orthorhombic yttrium manganite in Pnma by r2SCAN+U => net magnetization 0.80 μ_B/atom [expt.: YMnO3 (hexagonal, P63cm): saturation moment per atom = 0.04 μB (in a saturating field, average per Mn over oxygen-deficient strained film on Al2O3 with coexisting ferromagnetic and antiferromagnetic regions, SQUID magnetometry)]
NaEuTlSn in F-43m by r²SCAN => net magnetization 0.00 μ_B/atom
Mn5Fe4O12 in P-1 by r2SCAN+U => net magnetization 0.14 μ_B/atom
Zr4Ni in C2/m by r²SCAN => net magnetization 0.00 μ_B/atom
PbBiAuS3 in R3m by rev-vdW-DF2 => net magnetization 0.00 μ_B/atom
Ga2CrTeO8 in Cmmm, (001) in-plane biaxial strain of +2.4%, no out-of-plane cell relaxation by r²SCAN => net magnetization 0.17 μ_B/atom
Tl3Bi2TiTe6 in C2/m by r2SCAN+rVV10 => net magnetization 0.08 μ_B/atom
MgGe2Se5 in Cmcm by r2SCAN+rVV10 => net magnetization 0.00 μ_B/atom
SrCoIrGe2 in I-4m2 by r²SCAN => net magnetization 0.00 μ_B/atom
WFeB in P-62m by r²SCAN => net magnetization 0.00 μ_B/atom
SrSc2O4 in P21/m by r²SCAN => net magnetization 0.00 μ_B/atom
SnGeSeS in Pmc21 by r2SCAN+rVV10 => net magnetization 0.00 μ_B/atom
Ni4Bi2S in P2_1 by r2SCAN+rVV10 => net magnetization 0.00 μ_B/atom
Y2SnTe4 in P4/mmm by r2SCAN+rVV10 => net magnetization 0.00 μ_B/atom
ordered CdIn0.5Ga0.5GeN3 in P1 by r²SCAN => net magnetization 0.00 μ_B/atom
ordered Mo0.5W0.5FeAs2 in Pm by HSE06 => net magnetization 0.68 μ_B/atom
Sc2WO5 in P42/m by r²SCAN => net magnetization 0.00 μ_B/atom
Y3TcO7 in Amm2 by r²SCAN => net magnetization 0.00 μ_B/atom
Ca18Mg5PtO24 in P1 by PBE0 => net magnetization 0.04 μ_B/atom
ordered AlAs0.5P0.5 in P-4m2 by r²SCAN => net magnetization 0.00 μ_B/atom
Ta3V3Pt2 in Pmm2 by r²SCAN => net magnetization 0.07 μ_B/atom
cadmium pyroniobate in I-42d by r²SCAN => net magnetization 0.00 μ_B/atom
Co2Pd8Ga in C2/m by BEEF-vdW => net magnetization 0.50 μ_B/atom
CrRu6Ga5 in Cmmm by r²SCAN => net magnetization 0.09 μ_B/atom